## SrF₂ (strontium difluoride) (P6₃mc)
r2SCAN meta-GGA results
cell volume: 95.10 Å³
number of atoms in the cell: 6

## Y₂O₂(CN₂) (yttrium oxide carbodiimide) (P3̄m1)
r²SCAN+rVV10 results
cell volume (Z = 1): 96.60 Å³

## Zn₂BaO₃ (Immm)
r2SCAN meta-GGA results
volume of the conventional unit cell: 159.3 Å³
number of formula units Z: 2

## SnGe₂P₄ (I4̄)
r2SCAN meta-GGA results
unit cell volume: 312.8 Å³
number of atoms in the cell: 14

## Al₂InScO₆ (P2₁/m)
r2SCAN meta-GGA results
unit cell volume (20 atoms): 230.0 Å³

## Bi2CuB2O7 (P-421m)
HSE06+D3 results
unit-cell volume: 269.3 Å³
number of formula units Z: 2

## BiAg₃Se₃ (R3c)
DFT (PBE) results
cell volume V (hexagonal axes, Z = 6): 1080 Å³
volume per atom: 25.72 Å³

## Sc2SeTe2 (R-3m)
rVV10 results
unit-cell volume (hexagonal axes, 15 atoms): 420.7 Å³
volume per atom: 28.04 Å³

## InWBa₃P₄ (P2₁/m)
r2SCAN meta-GGA results
unit cell volume: 1026 Å³
number of formula units Z: 4

## UCuKS₄ (P1̄)
r2SCAN meta-GGA results
unit-cell volume: 653.2 Å³
number of atoms in the cell: 28

## Sn₄PtIr₃Mn₄ (P4̄3m)
TM results
remark: not the ground state
unit cell volume: 227.2 Å³
number of formula units Z: 1
volume per atom: 18.93 Å³

## SnPb₂S₄ (Ama2)
PET-MAD-S 1.6 (machine-learned potential) results
volume of the unit cell (28 atoms): 755.1 Å³
volume per atom: 26.97 Å³

## Zr₂Si (dizirconium silicide) (I4/mmm)
DFT (PBEsol) results
volume of the conventional unit cell (Z = 4): 227.3 Å³

## Ge₅S₃Te₂ (C2/m)
optB88-vdW results
cell volume V: 480.9 Å³
number of formula units Z: 2

## ZnCoO₂ (P4̄m2)
DFT (PBEsol) results
cell volume: 45.69 Å³
number of formula units Z: 1
volume per atom: 11.42 Å³

## HgIn₂Se₄ (mercury indium selenide) (Fd3̄m)
r²SCANh results
volume of the conventional unit cell: 1494 Å³
number of formula units Z: 8
volume per atom: 26.67 Å³

## WSc₂C₂Br (P6₃/mmc)
r2SCAN meta-GGA results
unit cell volume: 170.0 Å³
number of atoms in the cell: 12

## SrLaMgReO6 (P21)
r2SCAN meta-GGA results
cell volume: 248.4 Å³
number of formula units Z: 2

## ReTa (Pm3̄m)
DFT (PBEsol) results
unit cell volume (2 atoms): 31.85 Å³

## Ti₂CeSi₂Sb (P4mm)
MACE-MPA-0 (machine-learned potential) results
unit cell volume: 122.6 Å³
number of formula units Z: 1
volume per atom: 20.43 Å³

## MgCd₄SeTe₄ (I4̄m2)
SOGGA results
cell volume: 648.9 Å³
number of formula units Z: 2
volume per atom: 32.44 Å³

## NbCa₅O₆ (C2/m)
HSE06 hybrid DFT results
unit cell volume: 314.8 Å³
number of atoms in the cell: 24

## CuPd₃Sr₂ (P6₃/mmc)
r2SCAN meta-GGA results
cell volume V: 239.3 Å³
number of formula units Z: 2

## SnGe₂N₄ (Imma)
r2SCAN meta-GGA results
conventional cell volume: 308.0 Å³
number of formula units Z: 4